compound; space group; system; method; remark; result
KS2O3; Cc; S vacancy, site 4a at 0.38 0.14 0.84, in the growth that favours it most; r²SCAN with HSE06 band edges; further charges may be stable; "defect formation energy ΔHD,q (q = 0, EF = EV) 0.52 eV; defect formation energy ΔHD,q (q = -1, EF = EV) 4.16 eV; defect formation energy ΔHD,q (q = -2, EF = EV) 7.95 eV"
SrBi2O6; P-31m; Cr on Bi's site, in equilibrium with the phases into which the crystal would decompose; r²SCAN with HSE06 band edges; -; "defect formation energy ΔHD,q (q = +1, EF = EV) 0.69 eV; defect formation energy ΔHD,q (q = 0, EF = EV) 2.27 eV; defect formation energy ΔHD,q (q = -1, EF = EV) 4.92 eV"
olivine-type Mg₂SiS₄; -; N substitutional on S (N_{S}), Wyckoff position 4c at (0.07, 0.25, 0.74), growth conditions giving the defect its lowest formation energy; r²SCAN with HSE06 band edges; further charges may be stable; "defect formation energy ΔHD,q (q = +1, EF = EV) 2.77 eV; defect formation energy ΔHD,q (q = 0, EF = EV) 2.88 eV; defect formation energy ΔHD,q (q = -1, EF = EV) 3.82 eV"
lisiguangite (BiCuPtS₃); -; native S interstitial (Sᵢ), in the growth environment that most promotes this defect; r²SCAN with HSE06 band edges; further charges may be stable; "defect formation energy ΔHD,q (q = 0, EF = EV) 1.81 eV; defect formation energy ΔHD,q (q = -2, EF = EV) 4.62 eV"
CsKZrS₃; C2/c; H interstitial (Hᵢ), in the growth environment that most promotes this defect; r²SCAN+rVV10 with HSE06 band edges; further charges may be stable; "defect formation energy ΔHD,q (q = +1, EF = EV) -0.48 eV; defect formation energy ΔHD,q (q = -1, EF = EV) 3.40 eV"
TlLaGeSe4; Pbca; Mg on La's site, in the growth that favours it most; r²SCAN+rVV10 with HSE06 band edges; -; "defect formation energy ΔHD,q (q = +1, EF = EV) 0.99 eV; defect formation energy ΔHD,q (q = 0, EF = EV) 1.21 eV; defect formation energy ΔHD,q (q = -1, EF = EV) 1.54 eV"
AgScP₂S₆; P3̄1c; Se substitutional on S (Se_{S}), in the growth environment that most promotes this defect; r²SCAN+rVV10 with HSE06 band edges; -; "defect formation energy ΔHD,q (q = 0, EF = EV) 0.03 eV; defect formation energy ΔHD,q (q = -2, EF = EV) 6.00 eV"
ZrO2; P42/nmc; Ni on Zr's site, in the growth that favours it most; r²SCAN with HSE06 band edges; further charges may be stable; "defect formation energy ΔHD,q (q = +2, EF = EV) -0.07 eV; defect formation energy ΔHD,q (q = +1, EF = EV) 1.93 eV; defect formation energy ΔHD,q (q = 0, EF = EV) 2.98 eV; defect formation energy ΔHD,q (q = -1, EF = EV) 4.50 eV; defect formation energy ΔHD,q (q = -2, EF = EV) 6.82 eV"
Sr₃Ta₆Si₄O₂₆; P6̄2m; O-site vacancy (V_{O}), 3f site at (0.78, 0, 0), at the chemical potential limit giving the lowest defect formation energy; r²SCAN with HSE06 band edges; further charges may be stable; defect formation energy ΔHD,q (q = +2, EF = EV) -6.73 eV
LiN₃; C2/m; P substitutional on N (P_{N}), Wyckoff position 2d (0, 0.5, 0.5), chemical potentials set by the host's decomposition products; r²SCAN with HSE06 band edges; -; "defect formation energy ΔHD,q (q = +1, EF = EV) 3.84 eV; defect formation energy ΔHD,q (q = 0, EF = EV) 5.06 eV; defect formation energy ΔHD,q (q = -1, EF = EV) 7.88 eV; defect formation energy ΔHD,q (q = -2, EF = EV) 12.21 eV"
Cs₃B₆H₁₂Se₄Br; P6₃mc; antisite Br on the Se sublattice (Br_{Se}), Wyckoff position 2b (1/3, 2/3, 0.28), in equilibrium with the host's decomposition products; r²SCAN with HSE06 band edges; -; "defect formation energy ΔHD,q (q = +1, EF = EV) 0.42 eV; defect formation energy ΔHD,q (q = -1, EF = EV) 4.69 eV"
Cu₂HgSnTe₄; I4̄2m; H interstitial (Hᵢ), in the growth environment that most promotes this defect; r²SCAN+rVV10 with HSE06 band edges; -; "defect formation energy ΔHD,q (q = +1, EF = EV) 1.42 eV; defect formation energy ΔHD,q (q = 0, EF = EV) 1.79 eV; defect formation energy ΔHD,q (q = -1, EF = EV) 2.71 eV"
Na2LuMoO4(PO4); Ibca; O vacancy, site 16f at 0.24 0.01 0.57, in the growth that favours it most; r²SCAN with HSE06 band edges; further charges may be stable; "defect formation energy ΔHD,q (q = +2, EF = EV) -5.35 eV; defect formation energy ΔHD,q (q = 0, EF = EV) 1.82 eV"
Y₃GaS₆; Cmc2₁; antisite S on the Ga sublattice (S_{Ga}), in the growth environment that most promotes this defect; r²SCAN with HSE06 band edges; -; "defect formation energy ΔHD,q (q = +3, EF = EV) 0.74 eV; defect formation energy ΔHD,q (q = +2, EF = EV) 0.76 eV; defect formation energy ΔHD,q (q = +1, EF = EV) 1.03 eV; defect formation energy ΔHD,q (q = 0, EF = EV) 1.81 eV; defect formation energy ΔHD,q (q = -1, EF = EV) 2.88 eV; defect formation energy ΔHD,q (q = -2, EF = EV) 5.09 eV"
Ruddlesden–Popper Sr₃Ti₂O₇; -; Al substitutional on Ti (Al_{Ti}), in the growth environment that most promotes this defect; r²SCAN with HSE06 band edges; -; defect formation energy ΔHD,q (q = -1, EF = EV) 1.54 eV
alpha-P₃N₅; C2/c; S substitutional on N (S_{N}), 4a site at x = 0, y = 0, z = 0, in equilibrium with the competing phases the host would decompose into; r²SCAN with HSE06 band edges; -; "defect formation energy ΔHD,q (q = +1, EF = EV) -0.22 eV; defect formation energy ΔHD,q (q = 0, EF = EV) 2.88 eV; defect formation energy ΔHD,q (q = -1, EF = EV) 5.72 eV; defect formation energy ΔHD,q (q = -2, EF = EV) 9.15 eV; defect formation energy ΔHD,q (q = -3, EF = EV) 12.34 eV"